{"compound": "V₆CrRh", "space_group": "Cmmm, orthorhombic", "method": "DFT (r2SCAN)", "elastic constant C44 [GPa]": 118, "elastic constant C55 [GPa]": 60.9}
{"compound": "FrLiCdS₂", "space_group": "I-4m2, tetragonal", "method": "r²SCAN+rVV10", "electron DOS effective mass [m0]": 0.24, "conduction-band effective DOS at 300 K [cm⁻³]": 2.9e+18, "energy offset of the second conduction band from the first [eV]": 1.57, "m_h [m0]": 1.4, "hole DOS effective mass [m0]": 1.4, "effective valence band density of states (300 K) [cm⁻³]": 4.3e+19}
{"compound": "Na₂NiCrF₇", "space_group": "Imma, orthorhombic", "method": "r²SCAN+U", "ΔH_f [eV atom⁻¹]": -2.87}
{"compound": "Th2N2S", "space_group": "P-3m1", "method": "DFT (r2SCAN)", "bulk modulus [GPa]": 129}